Calculated properties

r2SCAN with HSE06 band edges gives chlorine at an interstitial site in beta-gallium oxide (#12) a ZPL (h⁺ capture at q = -1) of 2.38 eV, a relaxation energy for hole capture in charge state -1 of 1.22 eV, a ⟨ħω⟩ (h⁺ capture, initial q = -1) of 41 meV, a Huang–Rhys factor (lower bound) for hole capture in the -1 charge state of 29.4, a classical barrier ΔEb for non-radiative hole capture in the -1 charge state of 0.28 eV and a free-to-bound emission peak (radiative hole capture, initial q = -1) of 1.16 eV.
r2SCAN with HSE06 band edges predicts that promethium at the zinc position in alpha-zinc pyrovanadate (#15) (remark: further charges may be stable) has a ZPL (h⁺ capture at q = 0) of 2.99 eV, a relaxation energy for hole capture in charge state 0 of 0.81 eV, a ⟨ħω⟩ (h⁺ capture, initial q = 0) of 82 meV, a Huang–Rhys factor (lower bound) for hole capture in the 0 charge state of 9.9, a classical barrier ΔEb for non-radiative hole capture in the 0 charge state of 1.47 eV and a free-to-bound emission peak (radiative hole capture, initial q = 0) of 2.18 eV.
r2SCAN with HSE06 band edges predicts that a nitrogen monovacancy in Ho2Si4CN6 (#14) (site 4e at 0.26 0.53 0.78) (remark: further charges may be stable) has a zero-phonon transition energy for electron capture by the q = +3 defect of 3.23 eV, a lattice relaxation energy for electron capture by the +3 charge state of 1.27 eV, a mean phonon energy Eph for capture of an electron by the +3 charge state of 55 meV, a classical energy barrier to non-radiative electron capture by the defect in charge state +3 of 0.76 eV, a photoluminescence peak energy for radiative recombination of a conduction-band electron with the defect in charge state +3 of 1.96 eV and a spectral width of the emission at T = 300 K (e⁻ capture, initial q = +3) of 0.70 eV.
r2SCAN with HSE06 band edges predicts that a native oxygen interstitial in tricalcium tungstate (#148) (remark: further charges may be stable) has a ZPL (h⁺ capture at q = -2) of 2.97 eV, a relaxation energy for hole capture in charge state -2 of 1.17 eV, a ⟨ħω⟩ (h⁺ capture, initial q = -2) of 51 meV, a Huang–Rhys factor (lower bound) for hole capture in the -2 charge state of 23.1, a classical barrier ΔEb for non-radiative hole capture in the -2 charge state of 0.69 eV and a free-to-bound emission peak (radiative hole capture, initial q = -2) of 1.80 eV.
r2SCAN+rVV10 with HSE06 band edges predicts that an indium monovacancy in strontium indium sulfide (#70) (site 32h at 0.09 0 0.95) (remark: further charges may be stable) has a zero-phonon transition energy for electron capture by the q = -2 defect of 1.10 eV, a lattice relaxation energy for electron capture by the -2 charge state of 0.51 eV, a mean phonon energy Eph for capture of an electron by the -2 charge state of 22 meV, a HR factor S, lower limit (e⁻ capture, charge state -2) of 23.4, a classical energy barrier to non-radiative electron capture by the defect in charge state -2 of 0.17 eV and a photoluminescence peak energy for radiative recombination of a conduction-band electron with the defect in charge state -2 of 0.59 eV.
r2SCAN with HSE06 band edges gives a fluorine antisite on the oxygen site in LiHo3Ge2O8F2 (#15) (site 8f at 0.23 0.41 0.67) a ZPL (h⁺ capture at q = -1) of 4.07 eV, a relaxation energy for hole capture in charge state -1 of 1.58 eV, a ⟨ħω⟩ (h⁺ capture, initial q = -1) of 59 meV, a Huang–Rhys factor (lower bound) for hole capture in the -1 charge state of 26.8, a classical barrier ΔEb for non-radiative hole capture in the -1 charge state of 0.99 eV and a free-to-bound emission peak (radiative hole capture, initial q = -1) of 2.50 eV.
r2SCAN with HSE06 band edges predicts that tin at the aluminum position in Al7BN8 (#8) (site 4b at 0.34 0.24 0.17) has a ZPL (h⁺ capture at q = 0) of 3.88 eV, a relaxation energy for hole capture in charge state 0 of 1.28 eV, a ⟨ħω⟩ (h⁺ capture, initial q = 0) of 71 meV, a Huang–Rhys factor (lower bound) for hole capture in the 0 charge state of 18.0, a classical barrier ΔEb for non-radiative hole capture in the 0 charge state of 1.32 eV and a free-to-bound emission peak (radiative hole capture, initial q = 0) of 2.60 eV.
r2SCAN with HSE06 band edges predicts that Mg vacancy in Mg2B2O5 (P-1) (site 2i at 0.27 0.63 0.9) (remark: further charges may be stable) has a zero-phonon transition energy for electron capture by the q = -1 defect of 4.52 eV, a lattice relaxation energy for electron capture by the -1 charge state of 1.40 eV, a mean phonon energy Eph for capture of an electron by the -1 charge state of 94 meV, a HR factor S, lower limit (e⁻ capture, charge state -1) of 14.9, a classical energy barrier to non-radiative electron capture by the defect in charge state -1 of 1.74 eV and a photoluminescence peak energy for radiative recombination of a conduction-band electron with the defect in charge state -1 of 3.12 eV.
r2SCAN with HSE06 band edges gives a native calcium interstitial in powellite (calcium molybdate) (remark: further charges may be stable) a ZPL (h⁺ capture at q = +1) of 3.45 eV, a ⟨ħω⟩ (h⁺ capture, initial q = +1) of 77 meV, a free-to-bound emission peak (radiative hole capture, initial q = +1) of 2.45 eV and a 300 K emission peak width (FWHM) for capture of a VBM hole by the +1 charge state of 0.69 eV.
r2SCAN with HSE06 band edges gives interstitial N in Zn4P6N12S (I-43m) (remark: further charges may be stable) a ZPL (h⁺ capture at q = -1) of 3.15 eV, a relaxation energy for hole capture in charge state -1 of 0.51 eV, a ⟨ħω⟩ (h⁺ capture, initial q = -1) of 63 meV, a classical barrier ΔEb for non-radiative hole capture in the -1 charge state of 3.39 eV, a free-to-bound emission peak (radiative hole capture, initial q = -1) of 2.64 eV and a 300 K emission peak width (FWHM) for capture of a VBM hole by the -1 charge state of 0.46 eV.
r2SCAN+rVV10 with HSE06 band edges gives fluorine at the oxygen position in C8H7KO2S (#14) (site 4e at 0.1 0.06 0.66) (remark: further charges may be stable) a zero-phonon transition energy for electron capture by the q = +1 defect of 2.87 eV, a lattice relaxation energy for electron capture by the +1 charge state of 0.60 eV, a mean phonon energy Eph for capture of an electron by the +1 charge state of 68 meV, a HR factor S, lower limit (e⁻ capture, charge state +1) of 8.8, a classical energy barrier to non-radiative electron capture by the defect in charge state +1 of 2.15 eV and a photoluminescence peak energy for radiative recombination of a conduction-band electron with the defect in charge state +1 of 2.27 eV.
r2SCAN with HSE06 band edges predicts that gallium at the germanium position in AgAlGe2O6 (#15) (remark: further charges may be stable) has a zero-phonon transition energy for electron capture by the q = 0 defect of 1.82 eV, a lattice relaxation energy for electron capture by the 0 charge state of 1.02 eV, a mean phonon energy Eph for capture of an electron by the 0 charge state of 62 meV, a HR factor S, lower limit (e⁻ capture, charge state 0) of 16.5 and a photoluminescence peak energy for radiative recombination of a conduction-band electron with the defect in charge state 0 of 0.80 eV.